Simulation summary

According to r2SCAN meta-GGA, CaSbF5 in #57 has a formation enthalpy of -3.23 eV atom⁻¹.
As measured, Ir2S3 (Pbcn) has a formation enthalpy of -56 kcal/mol (298 K). According to vdW-DF3-opt2, Ir2S3 in #60 has a formation enthalpy of -0.45 eV atom⁻¹.
At the r2SCAN meta-GGA level, ZnCd3SeTe3 in Pmm2 shows a formation enthalpy of -0.60 eV atom⁻¹.
According to r2SCAN+U, Ba2SrY2Cu2PtO10 in #12 has a formation enthalpy of -2.51 eV atom⁻¹.
According to r2SCAN meta-GGA, Sr2Ir2O7 in Fd-3m has a formation enthalpy of -1.71 eV atom⁻¹.
At the r2SCAN+U level, CuPdPt2O6 in #65 shows a formation enthalpy of -0.75 eV atom⁻¹.
According to r2SCAN meta-GGA, Sc4Mo3 in #148 has a formation enthalpy of 0.15 eV atom⁻¹.
At the r2SCANh level, TlCu7Ge8O8N8 in #8 shows a formation enthalpy of -0.62 eV atom⁻¹.
At the PBE0 level, Ba4O(O2)3 in #99 shows a formation enthalpy of -2.06 eV atom⁻¹.
At the r2SCAN meta-GGA level, BaY2TiO6 in #63 shows a formation enthalpy of -3.55 eV atom⁻¹.
According to r2SCAN+U, NiAl3O6 in #1 has a formation enthalpy of -2.75 eV atom⁻¹.
According to r2SCAN meta-GGA, Ru3Ge in #82 has a formation enthalpy of 0.05 eV atom⁻¹.
At the r2SCAN meta-GGA level, Ba3Rh2Hg2 in #12 shows a formation enthalpy of -0.43 eV atom⁻¹.
At the DFT (PBEsol) level, Sc4C3 in #220 shows a formation enthalpy of -0.56 eV atom⁻¹.
At the BLYP level, Cs2ScCl5 in #123 shows a formation enthalpy of -2.23 eV atom⁻¹.
At the HSE06 hybrid DFT level, ScRu2P2 in #139 shows a formation enthalpy of -1.18 eV atom⁻¹.
According to r2SCAN+rVV10, La5Si2P2 in #64 has a formation enthalpy of -1.20 eV atom⁻¹.
At the HSE06 hybrid DFT level, Sn3Ge2SiN8 in #160 shows a formation enthalpy of 0.11 eV atom⁻¹.
At the r2SCAN+rVV10 level, GdInBr6 in C2 shows a formation enthalpy of -1.53 eV atom⁻¹.
According to AM05, Cd4SnS5 in I4/mmm (remark: doubtful: it includes the strain energy of another functional's geometry) has a formation enthalpy of -0.51 eV atom⁻¹.
According to r2SCAN meta-GGA, Au3In4 in #12 has a formation enthalpy of -0.29 eV atom⁻¹.
According to r2SCAN meta-GGA, Cu2OSe in #63 has a formation enthalpy of -0.40 eV atom⁻¹.
At the r2SCAN meta-GGA level, LaTi2O5 in #59 shows a formation enthalpy of -3.44 eV atom⁻¹.
According to r2SCAN meta-GGA, TlCuF5 in C2/c has a formation enthalpy of -1.90 eV atom⁻¹.